Compound & Space group & Functional & Result \\
\hline
BaPbCd$_2$F$_8$ & I$\bar{4}$m2 & r2SCAN & electrons per atom (filled shells, Cd 4d) 10; band centre from the valence band top (filled shells, Cd 4d) -6.04 eV; electrons per atom (filled shells, F 2p) 5.7; band centre from the valence band top (filled shells, F 2p) -2.57 eV \\
RbBa$_2$Mn$_2$F$_{11}$ & I4/mmm & r2SCAN+U & electrons per atom (filled shells, Rb 4p) 6.0; band centre from the valence band top (filled shells, Rb 4p) -9.09 eV; electrons per atom (filled shells, Ba 5p) 6.0; band centre from the valence band top (filled shells, Ba 5p) -10.91 eV; electrons per atom (filled shells, Mn 3d) 4.8; band centre from the valence band top (filled shells, Mn 3d) -3.74 eV \\
MoMnCo6 & Pmm2 & r2SCAN & electrons per atom (filled shells, Mo 4d) 5.5; band centre from the Fermi level (filled shells, Mo 4d) -3.12 eV; electrons per atom (filled shells, Mn 3d) 5.7; band centre from the Fermi level (filled shells, Mn 3d) -2.91 eV; electrons per atom (filled shells, Co 3d) 7.8; band centre from the Fermi level (filled shells, Co 3d) -2.54 eV \\
Mg5Pt4Ag & P4/mmm & r2SCAN & electrons per atom (filled shells, Pt 5d) 9.4; band centre from the Fermi level (filled shells, Pt 5d) -3.42 eV; electrons per atom (filled shells, Ag 4d) 9.9; band centre from the Fermi level (filled shells, Ag 4d) -5.37 eV \\
YAu$_2$Zn & Pnma & r2SCAN & electrons per atom (filled shells, Y 4d) 2.3; band centre from the Fermi level (filled shells, Y 4d) -2.85 eV; electrons per atom (filled shells, Au 5d) 9.7; band centre from the Fermi level (filled shells, Au 5d) -5.02 eV; electrons per atom (filled shells, Zn 3d) 10; band centre from the Fermi level (filled shells, Zn 3d) -7.57 eV \\
C$_{10}$H$_4$N$_4$S$_2$ & P2$_1$/c & r2SCAN+rVV10 & electrons per atom (filled shells, C 2p) 2.7; band centre from the valence band top (filled shells, C 2p) -5.08 eV; electrons per atom (filled shells, H 1s) 0.7; band centre from the valence band top (filled shells, H 1s) -5.84 eV; electrons per atom (filled shells, N 2p) 3.6; band centre from the valence band top (filled shells, N 2p) -3.66 eV \\
RaU(PO$_4$)$_2$ & C2/c & r2SCAN+U & electrons per atom (filled shells, U 6d) 1.4; band centre from the valence band top (filled shells, U 6d) -5.20 eV; electrons per atom (filled shells, U 5f) 2.6; band centre from the valence band top (filled shells, U 5f) -0.83 eV; electrons per atom (filled shells, P 3p) 1.0; band centre from the valence band top (filled shells, P 3p) -6.31 eV \\
K$_4$Mo$_5$O$_{15}$(SeO$_3$)$_2$·2H$_2$O & C2 & r2SCAN & electrons per atom (filled shells, K 3p) 6.0; band centre from the valence band top (filled shells, K 3p) -11.20 eV; electrons per atom (filled shells, Mo 4d) 3.4; band centre from the valence band top (filled shells, Mo 4d) -4.01 eV; electrons per atom (filled shells, H 1s) 0.3; band centre from the valence band top (filled shells, H 1s) -6.50 eV \\
Ca$_2$IrSn$_8$ & P4/mmm & r2SCAN & electrons per atom (filled shells, Ir 5d) 8.2; band centre from the Fermi level (filled shells, Ir 5d) -3.12 eV; electrons per atom (filled shells, Sn 5s) 1.6; band centre from the Fermi level (filled shells, Sn 5s) -7.10 eV; electrons per atom (filled shells, Sn 5p) 2.7; band centre from the Fermi level (filled shells, Sn 5p) -3.25 eV \\
RbFeSe2 & C2/c & r2SCAN+rVV10 & electrons per atom (filled shells, Rb 4p) 6.0; band centre from the valence band top (filled shells, Rb 4p) -10.86 eV; electrons per atom (filled shells, Fe 3d) 6.3; band centre from the valence band top (filled shells, Fe 3d) -3.67 eV; electrons per atom (filled shells, Se 4p) 4.9; band centre from the valence band top (filled shells, Se 4p) -2.32 eV \\
YPt$_6$Sn & P4/mmm & r2SCAN & electrons per atom (filled shells, Sn 5p) 2.5; band centre from the Fermi level (filled shells, Sn 5p) -5.27 eV \\
Pd$_2$InSb & P2$_1$/c & r2SCAN & electrons per atom (filled shells, Pd 4d) 9.3; band centre from the Fermi level (filled shells, Pd 4d) -3.51 eV; electrons per atom (filled shells, In 5s) 1.2; band centre from the Fermi level (filled shells, In 5s) -5.74 eV; electrons per atom (filled shells, In 5p) 1.9; band centre from the Fermi level (filled shells, In 5p) -3.36 eV \\
Tl$_2$Cr$_3$Se$_6$ & C2/m & r2SCAN & electrons per atom (filled shells, Tl 6s) 1.8; band centre from the Fermi level (filled shells, Tl 6s) -4.95 eV; electrons per atom (filled shells, Tl 6p) 1.0; electrons per atom (filled shells, Cr 3d) 4.7; band centre from the Fermi level (filled shells, Cr 3d) -2.05 eV; electrons per atom (filled shells, Se 4p) 4.6 \\
Mg5Pd6Al & Immm & r2SCAN & electrons per atom (filled shells, Pd 4d) 9.6; band centre from the Fermi level (filled shells, Pd 4d) -3.38 eV; electrons per atom (filled shells, Al 3p) 2.6; band centre from the Fermi level (filled shells, Al 3p) -3.42 eV \\
SrAg$_2$GeSe$_2$S$_2$ & C2 & r2SCAN & electrons per atom (filled shells, Ag 4d) 9.8; band centre from the valence band top (filled shells, Ag 4d) -4.43 eV; electrons per atom (filled shells, Ge 4s) 1.2; band centre from the valence band top (filled shells, Ge 4s) -11.20 eV; electrons per atom (filled shells, Ge 4p) 2.2; electrons per atom (filled shells, Se 4p) 4.8 \\
HfCoAs2 & P4/nmm & r2SCAN & electrons per atom (filled shells, As 4p) 3.6; band centre from the Fermi level (filled shells, As 4p) -4.62 eV \\
YScIr2Ga4 & Amm2 & r2SCAN & electrons per atom (filled shells, Ga 4s) 1.1; band centre from the Fermi level (filled shells, Ga 4s) -6.92 eV; electrons per atom (filled shells, Ga 4p) 2.2; band centre from the Fermi level (filled shells, Ga 4p) -3.30 eV \\
C$_3$H$_3$KO$_3$ & P2$_1$/c & r2SCAN+rVV10 & electrons per atom (filled shells, K 3p) 6.0; band centre from the valence band top (filled shells, K 3p) -11.37 eV; electrons per atom (filled shells, H 1s) 0.6; band centre from the valence band top (filled shells, H 1s) -5.05 eV; electrons per atom (filled shells, C 2p) 2.4; band centre from the valence band top (filled shells, C 2p) -5.46 eV \\
AgPuSnCl6 & P-31c & r2SCAN+U & electrons per atom (filled shells, Ag 4d) 9.9; band centre from the valence band top (filled shells, Ag 4d) -2.08 eV; electrons per atom (filled shells, Pu 6d) 1.8; electrons per atom (filled shells, Pu 5f) 5.2; band centre from the valence band top (filled shells, Pu 5f) -0.71 eV; electrons per atom (filled shells, Sn 5s) 1.9 \\
Ca3Cu3(PO4)4 & P21/c & r2SCAN+U & electrons per atom (filled shells, Cu 3d) 9.2; band centre from the valence band top (filled shells, Cu 3d) -3.32 eV; electrons per atom (filled shells, P 3p) 1.0; band centre from the valence band top (filled shells, P 3p) -5.11 eV; electrons per atom (filled shells, O 2p) 5.1; band centre from the valence band top (filled shells, O 2p) -2.96 eV \\
NiRh4Ir & Cmc21 & r2SCAN & electrons per atom (filled shells, Ni 3d) 8.7; band centre from the Fermi level (filled shells, Ni 3d) -2.17 eV; electrons per atom (filled shells, Rh 4d) 8.2; band centre from the Fermi level (filled shells, Rh 4d) -3.12 eV; electrons per atom (filled shells, Ir 5d) 7.8; band centre from the Fermi level (filled shells, Ir 5d) -3.72 eV \\
Ca$_2$NbO$_3$N & Cmc2$_1$ & r2SCAN & electrons per atom (filled shells, Nb 4d) 2.7; band centre from the valence band top (filled shells, Nb 4d) -3.05 eV; electrons per atom (filled shells, O 2p) 5.2; band centre from the valence band top (filled shells, O 2p) -2.08 eV; electrons per atom (filled shells, N 2p) 4.2; band centre from the valence band top (filled shells, N 2p) -1.34 eV \\
Tl2AcPu3O12 & C2/m & r2SCAN+U & electrons per atom (filled shells, Ac 5f) 0.4; band centre from the valence band top (filled shells, Ac 5f) -2.20 eV; electrons per atom (filled shells, Pu 6d) 1.6; band centre from the valence band top (filled shells, Pu 6d) -3.59 eV; electrons per atom (filled shells, Pu 5f) 4.7; band centre from the valence band top (filled shells, Pu 5f) -2.04 eV \\
Y2AtCl2 & C2/m & r2SCAN+rVV10 & electrons per atom (filled shells, Y 4d) 1.8; band centre from the valence band top (filled shells, Y 4d) -2.18 eV; electrons per atom (filled shells, At 6p) 5.2; band centre from the valence band top (filled shells, At 6p) -3.35 eV; electrons per atom (filled shells, Cl 3p) 5.4; band centre from the valence band top (filled shells, Cl 3p) -5.93 eV \\
Mg$_6$ZnCoO$_8$ & P4/mmm & r2SCAN+U & electrons per atom (filled shells, Zn 3d) 9.9; band centre from the valence band top (filled shells, Zn 3d) -4.90 eV; electrons per atom (filled shells, Co 3d) 7.2; band centre from the valence band top (filled shells, Co 3d) -2.46 eV; electrons per atom (filled shells, O 2p) 5.5; band centre from the valence band top (filled shells, O 2p) -2.89 eV \\
K$_2$MnCr$_2$Te$_6$ & C2/m & r2SCAN+rVV10 & electrons per atom (filled shells, Te 5s) 1.8; band centre from the Fermi level (filled shells, Te 5s) -11.22 eV; electrons per atom (filled shells, Te 5p) 4.6; band centre from the Fermi level (filled shells, Te 5p) -2.79 eV \\
La$_5$In$_4$ & C2/m & r2SCAN & electrons per atom (filled shells, La 5d) 2.0; band centre from the Fermi level (filled shells, La 5d) -1.22 eV; electrons per atom (filled shells, La 4f) 0.1; band centre from the Fermi level (filled shells, La 4f) -0.76 eV; electrons per atom (filled shells, In 5s) 1.2; band centre from the Fermi level (filled shells, In 5s) -5.20 eV \\
TiRhPdZn & F-43m & r2SCAN & electrons per atom (filled shells, Zn 3d) 10; band centre from the Fermi level (filled shells, Zn 3d) -7.47 eV \\
C12H8O4N2 & P-1 & r2SCAN+rVV10 & electrons per atom (filled shells, C 2p) 2.5; band centre from the valence band top (filled shells, C 2p) -4.90 eV; electrons per atom (filled shells, H 1s) 0.6; band centre from the valence band top (filled shells, H 1s) -6.04 eV; electrons per atom (filled shells, O 2p) 4.6; band centre from the valence band top (filled shells, O 2p) -4.18 eV \\
La4RhAg3 & P4/mmm & r2SCAN & electrons per atom (filled shells, Ag 4d) 9.7; band centre from the Fermi level (filled shells, Ag 4d) -5.10 eV \\
NaCeTiO$_4$ & P4/nmm & r2SCAN+U & electrons per atom (filled shells, O 2p) 4.9; band centre from the valence band top (filled shells, O 2p) -4.76 eV \\
SrPd3CuB & P6/mmm & r2SCAN & electrons per atom (filled shells, Pd 4d) 9.3; band centre from the Fermi level (filled shells, Pd 4d) -3.58 eV; electrons per atom (filled shells, Cu 3d) 9.8; band centre from the Fermi level (filled shells, Cu 3d) -2.35 eV; electrons per atom (filled shells, B 2p) 2.4; band centre from the Fermi level (filled shells, B 2p) -4.46 eV \\